Cs4B2O5 (#8) by r2SCAN + SOC → valence-band spin splitting 0.00 meV, SOC-induced conduction-band spin splitting 0.00 meV
BaNiTe2 (#63) by r2SCAN → ρ_calc 5.72 g/cc, cohesive energy 3.78 eV/atom, DOS(EF) 0.12 per eV per atom
La2InSi2 (#127) by r2SCAN → ε″ (interband, 3 eV) 16, ε″ (interband, 5 eV) 7.4
CsTlCrCl6 (#149) by r2SCAN+U+rVV10 → electron effective mass for density of states calculations 1.4 m_0, conduction-band effective DOS at 300 K 4e+19 cm^-3, ΔE to next CB (same spin) 1.18 eV, separation between the spin-up and spin-down conduction band minima 2.46 eV, effective mass of a hole (m*h) 22 m_0, valence-band density-of-states effective mass 13 m_0
Ba2Zn2Sn (#15) by PBEsol → volume per atom 29.1 Å³/atom
CH4N2Se (#26), under +5.4% shear between [100] and [001] by HISS → calculated direct band gap 4.484 eV, hole effective mass (harmonic mean over directions) 1.113 m_0
a-As19Ge27Se54 by r2SCAN with HSE06's shift (remark: a learned potential made the glass; this method failed a lab check: Tauc gap, between like materials) → calculated optical band gap (Tauc) 1.379 eV
Ir8Pt (#139) by GFN1-xTB (tight binding) (remark: without LO-TO splitting) → ω_max(Γ) 137 cm-1